r²SCAN gives copper chromium zirconium selenide (CuCrZrSe₄) (Imma) a volume per atom of 21.9 A^3/atom.
r²SCAN predicts that silver molybdenum selenide (AgMo₆Se₈) (R-3) has a volume per atom of 21.0 A^3/atom.
r²SCAN predicts that intermetallic Sc₅Pt₄In (P4/mmm) has a volume per atom of 18.7 A^3/atom.
r²SCAN gives intermetallic HfRhNiZn (I-4m2) a volume per atom of 14.4 A^3/atom.
r²SCAN predicts that Ir2GeSi (Pmn21) has a volume per atom of 14.9 A^3/atom.
HSEsol gives chromium vanadium phosphide (CrV₃P₄) (Pm) (-2% biaxial strain parallel to (001)) a volume per atom of 12.0 A^3/atom.
PBEsol gives TaW5 (Cmmm) (-1.2% uniaxial strain along [001]) a volume per atom of 15.9 A^3/atom.
r²SCAN predicts that Zn₄NaAsP₂ (R-3m) has a volume per atom of 19.1 A^3/atom.
r²SCAN predicts that intermetallic NiRu₂PtAl₄ (R-3m) has a volume per atom of 13.0 A^3/atom.
SCAN+rVV10 gives intermetallic Ni₂CuIn (P4/mmm) a volume per atom of 12.6 A^3/atom.
r2SCAN+rVV10 predicts that rubidium cerium selenide (Rb₂Ce₂Se₅) (Cmce) has a volume per atom of 29.5 A^3/atom.
r2SCAN+rVV10 gives TcOCl₂ (C2/m) a volume per atom of 18.6 A^3/atom.